First-principles data

Calculations on hexagonal Zr₃Ti₃SiAs₂ [P6̄2m, #189] with DFT-r2SCAN yield a DOS(EF) of 0.33 per eV per atom.
With r2SCAN+rVV10, we obtain for orthorhombic Ba-Ni-Rh-Bi compound Ba₂NiRhBi₄ [Amm2, #38] a DOS(EF) of 0.40 per eV per atom.
Calculations on rhombohedral Ca-Mg-Zn compound Ca₄MgZn₂ [R3̄m, #166] with DFT-r2SCAN yield a DOS(EF) of 0.66 per eV per atom.
With DFT-r2SCAN, we obtain for tetragonal Mg-W-Ni compound MgWNi₁₄ [P4/mmm, #123] a DOS(EF) of 0.92 per eV per atom.
With r2SCAN+U, we obtain for monoclinic YbPuGe₂O₇ [C2, #5] a DOS(EF) of 0.71 per eV per atom.
With r2SCAN+rVV10, we obtain for orthorhombic cesium mercury iodide Cs₂HgI [Cmcm, #63] a DOS(EF) of 0.45 per eV per atom.
Calculations on tetragonal Sr₇Sb₃N₂ [I4/mmm, #139] with r2SCAN+rVV10 yield a DOS(EF) of 0.36 per eV per atom.
Calculations on CaYMgAg [P4mm] with DFT-r2SCAN yield a DOS(EF) of 0.65 per eV per atom.